HSE predicts that RbTl4F5 (I4/m) has a calculated band-gap energy of 3.77 eV.

r2SCANh predicts that ZrSi2O6 (C2/c) has a calculated band-gap energy of 5.63 eV.